Simulation summary

1. Ba$_2$Ag$_2$AsP in P$\bar{6}$m2, hexagonal: r²SCAN+rVV10 ΔE(VB1–VB2) 0.00 eV
2. RbTlMo$_2$O$_8$ in P$\bar{3}$m1, trigonal: r2SCAN meta-GGA m$_e$* (∥ ab) 5.7 m₀
3. ZnO in F$\bar{4}$3m, cubic: r2SCAN meta-GGA most intense Raman peak 390 1/cm, area percentage of the strongest Raman peak 100, average electronic dielectric constant 4.51 [experimental value: ZnO (P63mc): electronic permittivity 3.7 (optical frequencies)]
4. LiCaAlN$_2$ in P2$_1$/c, monoclinic, mobile electrons: HSE06 + SOC Seebeck coefficient (1e+18 cm⁻³ doping, 900 K) -705 μV K⁻¹, Seebeck coefficient (1e+19 cm⁻³ doping, 900 K) -507 μV K⁻¹, Seebeck coefficient (1e+20 cm⁻³ doping, 900 K) -310 μV K⁻¹, Seebeck coefficient (1e+21 cm⁻³ doping, 900 K) -127 μV K⁻¹
5. C15 GdNi$_2$, Ca$_{\mathrm{Gd}}$ center, 12.5% Ca doping: DFT (PBEsol) a-axis lattice constant 7.076 Å, average distance from the impurity site to the 16 nearest atoms 2.972 Å, volume change per atom -0.047 %
6. Ca$_3$YAu$_4$Li$_4$ in Cm, monoclinic: r²SCAN+SOC heat of formation -0.58 eV/atom
7. PtCuGa in P3m1, trigonal: r2SCAN meta-GGA (remark: metallic, and in good metals electrons carry most of the heat) B/G ratio 3.50, v$_l$ 3.80 km s⁻¹, shear wave velocity 1.73 km s⁻¹, average speed of sound 1.95 km s⁻¹, Debye temp. 242 K, theoretical minimum κ$_L$ 0.70 W/m·K
8. SrFeZnP in P4/nmm, tetragonal: r²SCAN+rVV10 Sr 4d projected DOS at the Fermi level (states/eV per Sr atom) 0.50, Fe 3d projected DOS at the Fermi level (states/eV per Fe atom) 0.75, Zn 3d projected DOS at the Fermi level (states/eV per Zn atom) 0.007, P 3p projected DOS at the Fermi level (states/eV per P atom) 0.13
9. La$_2$SnBi$_5$ in Cmmm, orthorhombic: r²SCAN+rVV10 unscreened free-carrier plasma energy ħω_p 5.83 eV, smallest eigenvalue of the unscreened plasma frequency tensor 5.72 eV, lowest volume plasmon energy E$_p$ 13.42 eV, plasmonic FOM (−Re ε/Im ε) at 633 nm 0.58, solar absorptance of an opaque sample 28 %, light transmittance τ$_v$ of a 10 nm layer 20 %
10. BaMg$_3$ in Cmcm, orthorhombic: r2SCAN meta-GGA 400–700 nm absorption cross section per volume of a sphere in water in the small-particle limit 20 μm²/μm³, 700–1350 nm absorption cross section per volume of a sphere in water in the small-particle limit 4.8 μm²/μm³
11. InGa3Sb4 in P-43m: r²SCAN+rVV10 specific heat (300 K) 0.237 J g⁻¹ K⁻¹
12. K$_2$BaCdBiSb in Pmc2$_1$, orthorhombic: r²SCAN+rVV10 6s-projected electron count per Bi site in the occupied bands 1.8, occupied Bi 6s band center relative to the valence band maximum -9.97 eV, 6p-projected electron count per Bi site in the occupied bands 4.7, occupied Bi 6p band center relative to the valence band maximum -1.15 eV, 5s-projected electron count per Sb site in the occupied bands 1.8, occupied Sb 5s band center relative to the valence band maximum -8.21 eV
13. Mn2Au5 in C2/m: r2SCAN meta-GGA (remark: metallic, and in good metals electrons carry most of the heat) PBEsol Wiedemann-Franz electronic thermal conductivity κ$_{el}$ at 300 K 67 W/m·K, B/G ratio 3.54, v$_l$ 3.50 km s⁻¹, shear wave velocity 1.59 km s⁻¹, average speed of sound 1.79 km s⁻¹, Debye temp. 208 K, theoretical minimum κ$_L$ 0.56 W/m·K
14. CsLi$_2$Zn$_{10}$Al$_3$ in P$\bar{6}$2m, hexagonal: r²SCAN+rVV10 theoretical density 5.04 g cm⁻³, decomposition energy ΔE$_d$ (compound minus competing phases) 54 meV/atom, cohesive energy 2.05 eV/atom, total DOS at the Fermi energy 0.14 per eV per atom
15. Zr$_5$Mn$_4$Pt in P4/mmm, tetragonal: r2SCAN meta-GGA density of states at the Fermi level 1.12 per eV per atom
16. delafossite AgRhO$_2$ in R$\bar{3}$m, rhombohedral, 600 K: r2SCAN meta-GGA frequency below which phonons contribute 50% of κ$_L$ 142 1/cm, frequency below which phonons contribute 90% of κ$_L$ 253 1/cm
17. InAsTe3 in P21/m: r²SCAN+rVV10 average phonon frequency ⟨ω⟩ 98 1/cm, Debye temperature from the mean phonon frequency 188 K, largest phonon band gap 0 1/cm, phonon zero-point energy E$_{ZP}$ 18.3 meV/atom, isochoric specific heat capacity (298 K) 0.213 J g⁻¹ K⁻¹
18. ScCrO$_4$ in Cmcm, orthorhombic, Cr-site vanadium, substituted fraction x = 1/6: r2SCAN meta-GGA a-axis lattice constant 5.639 Å, lattice parameter b 8.373 Å, c 6.541 Å, average distance from the impurity site to the 4 nearest atoms 1.713 Å, volume change per atom -0.416 %
19. K3Ge(OH)S3·H2O in P-1, F on O's site, site 2i at 0.4 0.0 0.29: r²SCAN with HSE06 band edges (+/−) level relative to the valence band maximum 2.48 eV, (+/−) level's depth below the conduction band minimum 1.79 eV
20. a-Hf$_{24.3}$La$_{15.5}$O$_{36.7}$N$_{23.5}$: r²SCAN+rVV10 (remark: a learned potential made the glass; this method failed its lab check; its conductivities tend to be low) thermal conductivity at 600 K from Allen-Feldman theory 0.850 W/m·K
21. Sc$_3$Sn in Pm$\bar{3}$m, cubic: r2SCAN meta-GGA unscreened free-carrier plasma energy ħω_p 3.05 eV, lowest volume plasmon energy E$_p$ 13.98 eV, solar absorptance of an opaque sample 50 %, light transmittance τ$_v$ of a 10 nm layer 31 %, average imaginary part of the interband relative permittivity (800–2500 nm) 26
22. ScPd5Zn2 in I4/mmm: r2SCAN meta-GGA G-modulus 59.5 GPa, Young's modulus E 159 GPa, Poisson ratio (ν) 0.33, theoretical density 9.89 g cm⁻³, bulk modulus under hydrostatic loading 159 GPa, universal anisotropy factor A$_U$ 0.70
23. Cr$_4$MnRh$_{15}$ in P4/mmm, tetragonal: r2SCAN meta-GGA heat of formation -0.17 eV/atom
24. Ti$_4$C$_3$O in Cmmm, orthorhombic: r2SCAN meta-GGA superconducting pairing gap 0.069 meV, London penetration depth λ$_L$ 47 nm, superconducting coherence length 1200 nm, phonon-enhanced Sommerfeld coefficient 7.7 mJ/(K² mol of formula units), N_↑(E$_F$) + N_↓(E$_F$) 0.30 per eV per atom, ħΩ_p 4.9 eV
25. Zr2Ga in P-62m: r2SCAN meta-GGA mean atoms-in-molecules (AIM) charge on Zr 0.92 e, mean atoms-in-molecules (AIM) charge on Ga -1.84 e
26. ScTi2 in P-62m: r2SCAN meta-GGA 3d-projected electron count per Sc site in the occupied bands 2.0, mean energy of the filled scandium 3d states measured from the Fermi level -1.17 eV, 3d-projected electron count per Ti site in the occupied bands 2.9, mean energy of the filled titanium 3d states measured from the Fermi level -1.03 eV
27. Pb3STe2 in Imm2, on the lattice of Hg3STe2: rev-vdW-DF2 (remark: doubtful: the cells may differ in a second way, such as a distortion that only some of them made, so their differences needn't come from the stated change; without LO-TO splitting) maximum zone-center phonon frequency (no LO-TO splitting) 236 1/cm
28. ZrSSe on WS2: HSE06 with r²SCAN's spin-orbit shift calculated energy gap of WS$_2$ 2.04 eV, calculated energy gap of ZrSSe 1.38 eV
29. Rb$_5$CuSb$_2$ in R$\bar{3}$m, rhombohedral: r²SCAN+rVV10 electron DOS mass m$_{de}$ 0.22 m₀, electron effective density of states (Nc) at 300 K 2.5e+18 per cm³, energy of the next conduction band above the lowest one 1.23 eV, hole eff. mass 1.9 m₀, m$_h$* (DOS) 5.1 m₀, effective valence band density of states (300 K) 2.9e+20 per cm³
30. FeCoB in Pmma, orthorhombic: r2SCAN meta-GGA magnetic moment 1.33 Bohr magnetons per atom
31. YbFe$_4$Ge$_2$ in P4$_2$/mnm, tetragonal, (100) surface plane, film 3.5 angstroms in thickness: rMS-RPBEl (remark: 4f moments left out) magnetic moment 1.17 Bohr magnetons per atom
32. CsKIn$_2$F$_6$ in Pc, monoclinic: r²SCAN+rVV10 mean atomic volume 19.2 Å^3/atom